Calculated properties

crystal  space group  case  theory  result
VRh  P4/mmm  +2% uniaxial strain along [100]  r2SCAN+SOC  density of states N(E) averaged over approximately E_F ± 0.2 eV 1.071 states/eV per atom; mean magnitude of the group velocity on the Fermi surface 4.359 10⁵ m/s; ΔE vs. the undeformed cell 5.062 meV/atom; uniaxial tensile stress (negative in compression) 5.986 GPa
Ca3AsCl3  Pm-3m  negative charge carriers (e⁻)  r2SCAN with spin–orbit coupling  Seebeck coefficient (1e+18 cm⁻³ doping, 300 K) -532 μV K⁻¹; Seebeck coefficient (1e+19 cm⁻³ doping, 300 K) -335 μV K⁻¹; Seebeck coefficient (1e+20 cm⁻³ doping, 300 K) -154 μV K⁻¹; Seebeck coefficient (1e+21 cm⁻³ doping, 300 K) -46 μV K⁻¹